{"compound": "Rb₂MnHCl₆", "space_group": "I4/mmm", "method": "r2SCAN+U+rVV10 shifted to the HSE06 gap", "calculated absorption threshold measured from the band-gap energy [eV]": 0.22, "direct absorption edge (α = 10 μm⁻¹) [eV]": 2.90, "direct contribution to the absorption coefficient at 589 nm [per μm]": 0.00, "ideal solar conversion efficiency of a 0.5 micron thick PV cell without phonon-assisted absorption [%]": 9.2}